Within PET-OMat-S (machine-learned potential), Sn3S2Se2Te2 (P-3m1, trigonal) (P3m1 order with 17% unlike pairs) (remark: doubtful: it includes the strain energy of another functional's geometry) is found to have a ΔHf of -0.2 eV/atom. Ti2MnCaN4 (Cmcm, orthorhombic) was studied in r2SCAN meta-GGA, where its ΔHf equals -1.3 eV/atom. Within r2SCAN meta-GGA, Ag4CuGaAs (P4/mmm) is found to have a ΔHf of 0.1 eV/atom. Within r²SCAN+U, samarium nickel oxide (R-3, rhombohedral) is found to have a ΔHf of -2.5 eV/atom. Within r2SCAN meta-GGA, PtIr2RuW (Cm, monoclinic) is found to have a ΔHf of -0.2 eV/atom. Fe5Mn3 (Pmm2, orthorhombic) was studied in r2SCAN meta-GGA, where its ΔHf equals 0.1 eV/atom. PtSbAs (P21/c) was studied in r2SCAN meta-GGA, where its ΔHf equals -0.5 eV/atom. Within r2SCAN meta-GGA, Ta31TiLi32O64 (P-6m2, hexagonal) is found to have a ΔHf of -2.6 eV/atom. Within r2SCAN meta-GGA, NiPdZnIn (F-43m) is found to have a ΔHf of -0.3 eV/atom. K4CeHo3O8 (R-3m) was studied in r²SCAN+U, where its ΔHf equals -3.1 eV/atom. Hf3Zn4Ga2 (C2/m) was studied in r2SCAN meta-GGA, where its ΔHf equals -0.4 eV/atom. Within r2SCAN meta-GGA, MgHfWO6 (P42nm) is found to have a ΔHf of -3.0 eV/atom. Within LAK, Zn4SnTe2Se3 (Cm, monoclinic) (remark: doubtful: it includes the strain energy of another functional's geometry) is found to have a ΔHf of -0.6 eV/atom. Within HSE06 hybrid DFT, ordered Ge1.5Si0.5C (Cm, monoclinic) (remark: doubtful: it includes the strain energy of another functional's geometry) is found to have a ΔHf of 0.5 eV/atom. In the lab, Cr2Cs2O7 (phase not stated) shows a formation enthalpy of -499.24 kcal/mol (298 K). Cr2Cs2O7 (C2/c, monoclinic) was studied in r2SCAN meta-GGA, where its ΔHf equals -2.0 eV/atom. GdBiO3 (R-3) was studied in r2SCAN meta-GGA, where its ΔHf equals -2.5 eV/atom. TiSc2Na2KSe6 (C2/m, monoclinic) was studied in r2SCAN meta-GGA, where its ΔHf equals -1.7 eV/atom. MgCd4SeS4 (I-4) was studied in r2SCAN meta-GGA, where its ΔHf equals -1.0 eV/atom. Within rev-vdW-DF2, barium triselenide (P4/mbm, tetragonal) is found to have a ΔHf of -1.1 eV/atom. Within r2SCAN meta-GGA, Fe11CrSi4 (R-3m, rhombohedral) is found to have a ΔHf of -0.2 eV/atom. K10O3I4 (I4/mmm) was studied in r²SCAN+rVV10, where its ΔHf equals -1.5 eV/atom. Ga5ScAs (P4/mmm, tetragonal) was studied in r2SCAN meta-GGA, where its ΔHf equals -0.2 eV/atom. Within r²SCAN+rVV10, Pb2CaBr6 (C2/m, monoclinic) is found to have a ΔHf of -1.7 eV/atom. Within r2SCAN meta-GGA, Ga3PtMg (I4mm, tetragonal) is found to have a ΔHf of -0.4 eV/atom.